When tetragonal Al9Fe6Ge in P4/nmm, tetragonal (double counting: fixed, bands: pbesol, kelvin: 600) is calculated with PBEsol+DMFT at 600 K with a fixed double counting, the relative DMFT spectral weight of the magnetic ions at the poorer gap edge (taken as 0 for no gap or a gap set by a wide band) is 0.00 % and the electronic heat capacity coefficient by DMFT is 13 mJ/(mol K²). When AgAu9Sn2 in P-1 is calculated with DFT (r2SCAN), the ΔE_hull is 85 meV atom⁻¹, the cohesive energy per atom is 3.33 eV/atom, the electronic density of states at the Fermi level N(E_F) is 0.31 per eV per atom, the Sommerfeld parameter γ from the bare DOS at E_F is 8.8 mJ/(mol K²), the D_calc is 14.31 g/cm³ and the formation enthalpy with spin-orbit coupling is 0.023 eV/atom. When amorphous Ge38Se34S28 is calculated with r²SCAN+rVV10 (remark: a learned potential made the glass), the vibrational entropy S_vib at 300 K is 4.31 k_B per atom and the vibrational zero-point energy is 33.8 meV atom⁻¹. We ran a learned potential, harmonic, on a structure that the potential relaxed and DFT didn't on Ba2LaGaTe3Se2 in Ima2 and found that its upper-to-lower edge frequency ratio of the lowest phonon band gap (machine-learning potential, 1 if no gap) is 1.27, its ZPE (MLIP) is 19.5 meV atom⁻¹ and its S_vib (298 K, MLIP) is 413.1 J/(mol K). When hcp scandium (Sc) is calculated with DFT (r2SCAN), the vibrational contribution to the entropy at 50 K is 2.0 J/(mol K), the vibrational contribution to the entropy at 100 K is 9.4 J/(mol K), the vibrational contribution to the entropy at 200 K is 22.8 J/(mol K), the vibrational contribution to the entropy at 298 K is 32.0 J/(mol K), the vibrational contribution to the entropy at 600 K is 48.9 J/(mol K) and the vibrational contribution to the entropy at 1000 K is 61.5 J/(mol K). As measured, Sc (P63/mmc) has a standard entropy of 8.2 cal/(mol K) (hcp, 298.15 K). We ran PBEsol+DMFT on tetragonal AlCoGe in P4/nmm, tetragonal (+2% biaxial strain parallel to (110), zero out-of-plane strain) and found that its electronic specific heat coefficient is 6.573 mJ/(mol K²). When Ga–Ge–As–Se glass (12 at.% Ga, 26 at.% Ge, 31 at.% As and 31 at.% Se) is calculated with r²SCAN+rVV10 (remark: a learned potential made the glass), the vibrational entropy S_vib at 300 K is 4.52 k_B per atom and the vibrational zero-point energy is 28.8 meV atom⁻¹. We ran r²SCAN+rVV10 on amorphous Zn52In33Si15 oxide (remark: a learned potential made the glass) and found that its vibrational entropy S_vib at 300 K is 2.60 k_B per atom and its vibrational zero-point energy is 66.9 meV atom⁻¹.